First-principles data

Crystal & Space group & Method & Result \\
\hline
In6BAs7 & R3m & PET-MAD-S 1.6+D3(BJ) (machine-learned potential) & conventional cell volume (hexagonal axes) 1090 Å³; number of formula units Z 3; volume per atom 25.96 Å³ \\
Na2LaBiSe4 & #10 & SOGGA11 & cell volume V 227.5 Å³; number of formula units Z 1; volume per atom 28.43 Å³ \\
Zn2Ga3AlO8 & #166 & MACE-MPA-0 (machine-learned potential) & unit cell volume (hexagonal axes, 42 atoms) 443.3 Å³; volume per atom 10.56 Å³ \\
In2BP2As & Imm2 & PBEsol & unit cell volume (12 atoms) 249.2 Å³ \\
SrBi2Se6 & #162 & r2SCAN & unit-cell volume 285.7 Å³; number of formula units Z 1 \\
Ni3Ag2IrCu9 & #8 & PET-OMat-S (machine-learned potential) & cell volume 382.1 Å³; number of atoms in the cell 30 \\
CaHfTiPt2 & #119 & PET-OMAD-S (machine-learned potential) & cell volume V 210.3 Å³; number of atoms in the cell 10; volume per atom 21.03 Å³ \\
SnGeMoO6 & P42nm & r2SCAN & unit cell volume (Z = 2) 197.1 Å³ \\
InTaO4 & Cmcm & PET-OMAD-S (machine-learned potential) & cell volume V (24 atoms) 355.2 Å³ \\
Ag2ZnO4 & #88 & MACE-MPA-0 (machine-learned potential) & volume of the unit cell (28 atoms) 339.5 Å³; volume per atom 12.12 Å³ \\
Cd4Hg3Se3Te4 & #160 & Stillinger-Weber (force field) & cell volume (hexagonal axes, Z = 3) 1307 Å³ \\
Hg2CrTa2Se6 & #12 & r²SCAN+rVV10 & volume of the conventional unit cell 562.8 Å³; number of atoms in the cell 22 \\
GaAl7 & #123 & optB86b-vdW & cell volume V 132.5 Å³; number of atoms in the cell 8; volume per atom 16.56 Å³ \\
Lu2Se2ClF & #11 & r²SCAN+D4 & unit cell volume 288.0 Å³; number of formula units Z 2; volume per atom 24.00 Å³ \\
HfPdSi & Pnma & PBEsol & unit cell volume 189.8 Å³; number of atoms in the cell 12 \\
ScAl2Si2 & #164 & r²SCAN-L & unit-cell volume (Z = 1) 91.33 Å³ \\